DFT results

| formula | symmetry | system | functional | remark | result | lab value |
|---|---|---|---|---|---|---|
| Ta5Si3 | Fmmm, #69 | Ag_Ta defect (11-fold site), 1 of 20 replaced | HISS | - | electronic density of states near the Fermi level (within about 0.4 eV) 0.243 states/eV per atom | - |
| CdAs2 | P41212, #92 | calculated at 600 K | r2SCAN+rVV10 | - | phononic part of the thermal conductivity 1.8 W/(m K); isotopically pure lattice thermal conductivity 1.8 W/(m K); κph with boundary scattering for 100 nm grains 1.1 W/(m K); phonon thermal diffusivity 1.2 mm²/s; isochoric heat capacity per unit volume 1.51 MJ/(m³ K); anharmonic phonon linewidth as a percentage of phonon frequency (weighted by heat capacity) 3.4 | - |
| P-4m2 InGaP2(112) [zincblende (110)] deposited on Pnma LaGaO3(100) | - | - | r2SCAN+rVV10 | - | W_sep 1.45 J m-2; minimum interfacial distance 1.96 Å; interfacial dipole energy 1.39 eV | - |
| AuSnSbTe3(010) | P21/m, #11 | d_slab = 6.4 Å | r²SCAN | - | surface ionization energy 4.88 eV | - |
| LaRh2Ge2 | I4/mmm | dilute B solute on Ge's site | r²SCAN | with a chemical potential of -1.11 eV for the replaced atom | solution energy relative to the elemental solute -0.18 eV | - |
| KTm2Cu3Se5 | Cmcm, #63 | - | r²SCAN | - | hole mass along the a-axis 0.29 m_0; hole effective mass along the c axis 1.0 m_0; hole effective mass along the b axis 3.4 m_0 | - |
| NbB4 | Immm, #71 | - | RPA@PBEsol | doubtful: it includes the strain energy of another functional's geometry | E_f -0.09 eV/atom | - |
| O45.45Si36.36N18.18 glass | - | F_N defect, mean across sites | HSE | this method failed its lab check in oxides; a learned potential made the glass; HSE06 spreads holes too much in silica; the carrier often lies away from the defect | trap level Et − Ev (+2/+1) 2.09 eV; trap depth Ec − Et (+2/+1) 3.36 eV; trap level Et − Ev (+1/0) 0.96 eV; trap depth Ec − Et (+1/0) 4.50 eV; trap level Et − Ev (0/-1) 4.57 eV; trap depth Ec − Et (0/-1) 0.88 eV | - |
| Sr3In2GeSi | Imm2, #44 | - | r²SCAN | - | E_f -0.57 eV/atom | - |
| Zn3SeTe2 | P3m1, #156 | - | GGA-PBEsol | doubtful | low-frequency dielectric constant 11.6 | - |
| KNa2AgBr4 | Cmcm, #63 | - | r2SCAN+rVV10 | - | effective electron mass in the a direction 0.35 m_0; conduction-band effective mass along c 0.41 m_0; electron m* (∥ b) 0.42 m_0 | - |
| CaPdSn4 | Cmmm, #65 | - | r²SCAN | - | modulus of the palladium nuclear quadrupole coupling e²Qq/h 41.2 MHz; highest NQR transition frequency for Pd 12.4 MHz | - |
| Ga5GeAs3Te | P1, #1 | - | r2SCAN+rVV10 | - | G-modulus 42 GPa; Young's modulus of elasticity 103 GPa | - |
| AgAu6Sn2 | C2/m, #12 | - | r²SCAN | - | L* (CIELAB colour) 88; CIELAB a* -1; b* coordinate in CIELAB colour space 5; C*ab 5 | - |
| Zr6Os2Ir(112) | I4/mmm, #139 | - | r²SCAN | - | specific surface energy 1.84 J m-2 | - |
| LuInN2 | I41/amd, #141 | - | r2SCAN+rVV10 | doubtful: it includes the strain energy of another functional's geometry | E_f -1.09 eV/atom | - |
| TaNb5W4Mo2 | I4mm | - | r²SCAN | - | E_f -0.09 eV/atom | - |
| K2ScNpS4 | P2/m, #10 | - | r2SCAN+rVV10 | - | E_above_hull 22 meV/atom; atomisation energy per atom 4.89 eV/atom; D_calc 4.08 g cm⁻³; E_form (SOC) -1.936 eV/atom | - |
| La2Ru2Ga2B | C2/m | - | r²SCAN | - | Drude plasma frequency 2.95 eV; RMS Fermi velocity 3.21 ×10⁵ m/s; resistivity–mean free path product (ρλ) 19.2 ×10⁻¹⁶ Ω m²; plasma frequency along the direction where it is lowest 2.37 eV; ħω_p (max) 3.69 eV; figure of merit ρλ along the optimal transport axis 13.5 ×10⁻¹⁶ Ω m² | - |
| C2/c CaGa4O7(20-1) deposited on Pnma GeSe(100) | - | - | r2SCAN+rVV10 | - | W_sep 0.65 J m-2; minimum interfacial distance 1.84 Å; interfacial dipole energy -0.15 eV | - |
| RhAsSe | P213, #198 | - | r²SCAN | - | E_above_hull 10 meV/atom; atomisation energy per atom 4.28 eV/atom; D_calc 8.02 g cm⁻³ | RhAsSe (pyrite type, Pa-3): density 8.16 g/cm³ (298 K, X-ray density) |
| Cu2MgSiSe2S2 | Fmm2, #42 | - | r²SCAN | signs depend on the cell's orientation | d33 (SHG) 8.75 pm/V; d32 (SHG) 6.48 pm/V; d31 (SHG) -3.90 pm/V | - |
| La5Pd2Bi | I4/mcm | - | r²SCAN | - | net magnetization 0.12 μB per atom | - |
| InGa5P3Bi3 | P3m1, #156 | - | r²SCAN | without LO-TO splitting | highest phonon wavenumber at q = 0 (without LO–TO splitting) 336 cm^-1 | - |
| KTlFe2I8 | C2/m, #12 | - | r2SCAN+U+rVV10 | - | average atomic basin volume of potassium from Bader analysis 22.6 Å^3; average atomic basin volume of thallium from Bader analysis 33.8 Å^3; average atomic basin volume of iron from Bader analysis 14.3 Å^3; average atomic basin volume of iodine from Bader analysis 51.4 Å^3 | - |
| Ca5As3H | P63/mcm, #193 | - | r²SCAN | - | average atomic basin volume of calcium from Bader analysis 14.5 Å^3; average atomic basin volume of arsenic from Bader analysis 39.5 Å^3; average atomic basin volume of hydrogen from Bader analysis 14.3 Å^3 | - |
| orthorhombic NiGe | Pnma | at 600 K | r²SCAN | - | cubic force at classical thermal amplitudes (% of harmonic) 28; percent of heat-carrying phonon scattering due to four-phonon processes 12; coherences' conductivity κC as a percentage of total lattice thermal conductivity 8 | - |
| alpha-KDyW2O8 | - | - | r²SCAN | - | effective hole mass along a direction tilted 17° from the c axis 3.3 m_0; mh at 17° to the (100) plane normal 4.7 m_0; hole effective mass along the b axis 30 m_0 | - |
| CaMg11Pd | C2/m | - | r²SCAN | - | N(EF) 0.54 per eV per atom | - |
| Sr4CdSi7 | P-6m2 | spin-orbit: if heavy | isotropic Eliashberg theory in r2SCAN | - | superconducting Tc within the isotropic approximation to Eliashberg theory 7.9 K | - |
| R32 Ga7Te10(01-12)/P-4m2 InGaAs2(112) [zincblende (110)] heterostructure | - | - | r2SCAN+rVV10 with HSE06 band edges | - | valence band offset of Ga7Te10 with respect to InGaAs2 -0.39 eV; conduction band offset of Ga7Te10 with respect to InGaAs2 0.53 eV | - |
| MgGa2Se4 | I-42m, #121 | - | r2SCAN+rVV10 | - | average atomic basin volume of magnesium from Bader analysis 6.8 Å^3; average atomic basin volume of gallium from Bader analysis 14.6 Å^3; average atomic basin volume of selenium from Bader analysis 34.5 Å^3 | - |